| compound | space group | functional | cell volume V [Å³] | number of formula units Z |
|---|---|---|---|---|
| La$_{2}$Cd$_{6}$Sn$_{3}$ | P$\bar{6}$2m | DFT-r2SCAN | 286.0 | 1 |